Calculated properties

We ran r²SCAN+U on CaMn4O8 in P-1, No. 2 and found that its net spin moment is 0.00 μB/atom.

When V vacancy in tetragonal scheelite BiVO4 in I41/a is calculated with r²SCAN with HSE06 band edges, the zero-phonon line for hole capture in charge state -2 is 1.77 eV.

We ran PBEsol on Sc4Se3S2 in C2/m, No. 12 and found that its V/N is 20.6 Å³ per atom.

We ran r2SCAN on Zn4Ga in C2/m, No. 12 and found that its 46 component of the elastic stiffness tensor in Voigt notation is -14.3 GPa.

We ran HSE06 on N on S's site in Er3CuSnS7 in P63 (site 2b at 1/3 2/3 0.82) (remark: further charges may be stable; 4f levels left out) and found that its (0/1-) acceptor level above the valence band is 0.72 eV and its (0/1-) acceptor level below the conduction band is 1.76 eV.

We ran r2SCAN on Hf2NiRu in P4/mmm, No. 123 and found that its ε1 at 633 nm is 3.6 and its dielectric loss factor ε″ at 633 nm wavelength is 17.

We ran r2SCAN on BiYO3 in Pna2_1, No. 33 and found that its enthalpy of formation is -2.59 eV/atom.

When glassy Si28.7Al13.5O18.5N39.3 is calculated with r²SCAN+rVV10 (remark: a learned potential made the glass; this method failed its lab check; its conductivities tend to be low), the harmonic (Allen-Feldman) thermal conductivity at 600 K is 1.64 W/mK.

We ran HSE06 + SOC on Ag3PO4 in I-42m, No. 121 and found that its undoped Seebeck coefficient at 900 K is -584 μV/K.

We ran r2SCAN on Ag2Au3Ga in C2/c, No. 15 and found that its 4p orbital population per Ga atom (occupied states) is 2.5 and its normalized first moment of the occupied Ga 4p projected density of states about EF is -3.92 eV.

We ran r2SCAN on KAgCr2O7 in Pnma, No. 62 and found that its enthalpy of formation is -1.72 eV/atom.

We ran r²SCAN+rVV10 on Pnma LaScO3(100) on F-43m YNiSb(110) and found that its work of separation W_sep is 1.17 J m⁻², its minimum atom–atom distance between film and substrate is 2.15 Å and its dipole-induced potential shift at the interface is -0.55 eV.

When Cr2S3 in R-3c, No. 167 is calculated with r2SCAN, the electron DOS effective mass is 4.5 m0, the NC (300 K) is 2.4e+20 cm⁻³, the energy separation to the next conduction band of the same spin is 0.00 eV, the energy of the opposite-spin conduction band minimum above the CBM is 0.33 eV, the effective mass of a hole (m*h) is 0.95 m0 and the hole density-of-states effective mass is 0.55 m0.

We ran PET-MAD-S 1.6+D3(BJ) (machine-learned potential) on RbCdInCl6 in P312, No. 149 (remark: without LO-TO splitting) and found that its highest phonon wavenumber at q = 0 (without LO–TO splitting) is 276 cm^-1.

We ran r2SCAN on TaNb2Ge in I-4, No. 82 and found that its magnitude of the Ge quadrupole coupling constant is 31.4 MHz and its position of the highest-frequency peak in the germanium NQR spectrum is 5.18 MHz.

We ran HSE06 + SOC on holes in Zn2SiO4-III in Pnma and found that its 900 K Seebeck coefficient when doped to 1e+18 carriers per cubic centimeter is 807 μV/K, its 900 K Seebeck coefficient when doped to 1e+19 carriers per cubic centimeter is 609 μV/K, its 900 K Seebeck coefficient when doped to 1e+20 carriers per cubic centimeter is 411 μV/K and its 900 K Seebeck coefficient when doped to 1e+21 carriers per cubic centimeter is 222 μV/K.

We ran PBEsol on MgVN2 in R-3m, No. 166 (remark: the magnetic order is undecided) and found that its net spin moment is 0.09 μB/atom.

When Zr2AuGa3 in R-3m (+2.4% biaxial strain in the (11-20) plane) is calculated with r2SCAN, the lattice parameter a is 5.371 Å, the c lattice constant is 13.22 Å, the calculated density is 9.061 g/cm^3, the mean nearest-neighbor separation is 2.787 Å, the shortest Zr–X distance (X in the first shell) is 3.074 Å and the longest Zr–neighbour distance in the first coordination sphere is 3.349 Å.

We ran SevenNet-0 (machine-learned potential) on Ti6MnCo in I4/mmm, No. 139 (at a pressure of 3 GPa) and found that its V/N is 15.2 Å³ per atom.

When Zr4CoAg in P4/mmm, No. 123 is calculated with r2SCAN, the maximum ρλ over the transport axes is 65.3 ×10⁻¹⁶ Ω m².

When F-43m AlAs(110) on Fm-3m GeTe(100) is calculated with r²SCAN+rVV10 with HSE06 band edges, the VBO (AlAs − GeTe) is -1.19 eV and the CBO (AlAs − GeTe) is 0.512 eV.

When interstitial O in rutile SnO2 in P42/mnm is calculated with r²SCAN with HSE06 band edges, the full width at half maximum of the emission band at 300 K for electron capture at charge +1 is 0.57 eV.

When Na2Ba2BiSb in P-6m2, No. 187 is calculated with r²SCAN+rVV10 shifted to the HSE06 gap, the n∞ is 3.05, the ε∞ is 9.30, the real part of the complex refractive index at 589 nm is 3.68, the long-wavelength Δn is 0.061, the birefringence at a wavelength of 589 nm is 0.245 and the energy at which direct absorption first reaches 1 per micrometre is 1.21 eV.

We ran r²SCAN+rVV10 and r²SCAN on MgGaAlTe4 in I-4, No. 82 and found that its wavenumber of the most intense infrared band is 317 cm^-1, its absolute infrared intensity of the most intense band is 503 km/mol, its summed IR intensity ΣI_IR is 1715 km/mol and its maximum polar LO phonon wavenumber is 332 cm^-1.